{"compound": "L12-ordered Cu3Ag", "method": "r2SCAN meta-GGA", "unit cell volume [Å³]": 51.76, "number of formula units Z": 1}
{"compound": "CdGePSb", "space_group": "R3m, #160", "method": "DFT (PBEsol)", "unit cell volume (hexagonal axes, Z = 3) [Å³]": 321.8}
{"compound": "LiCo2GaO4", "space_group": "C2/m, #12", "method": "DFT (PBEsol)", "unit cell volume [Å³]": 150.6, "number of formula units Z": 2, "volume per atom [Å³]": 9.415}
{"compound": "dititanium carbide (Ti2C)", "space_group": "P-3m1, #164", "method": "r²SCAN-L", "unit cell volume [Å³]": 39.71, "number of atoms in the cell": 3}
{"compound": "LiTl2CrBr6", "space_group": "P21/c, #14", "method": "r²SCAN+U+rVV10", "unit cell volume [Å³]": 546.6, "number of atoms in the cell": 20}
{"compound": "CuWO3(NO3)", "space_group": "P-62m, #189", "method": "r²SCAN+rVV10", "unit cell volume (Z = 2) [Å³]": 222.8}
{"compound": "K2NH5", "space_group": "Cm, #8", "method": "DFT (PBEsol)", "unit cell volume (16 atoms) [Å³]": 243.0}
{"compound": "iron(III) titanate (Fe2TiO5)", "space_group": "Cmcm, #63", "method": "r²SCAN+U+rVV10", "unit cell volume [Å³]": 364.2, "number of atoms in the cell": 32, "volume per atom [Å³]": 11.38}
{"compound": "Ta3Nb2Mo", "space_group": "Cmmm, #65", "method": "r²SCAN+SOC", "unit cell volume (Z = 2) [Å³]": 210.4}
{"compound": "KRbZrClI3Br2", "space_group": "P1, #1", "method": "optB86b-vdW", "unit cell volume [Å³]": 325.8, "number of formula units Z": 1, "volume per atom [Å³]": 36.20}
{"compound": "ZrRh2Si2", "space_group": "I4/mmm", "method": "r2SCAN meta-GGA", "unit cell volume [Å³]": 152.2, "number of formula units Z": 2}
{"compound": "Sc3AlN4", "space_group": "P-43m", "method": "WC", "unit cell volume [Å³]": 106.4, "number of formula units Z": 1}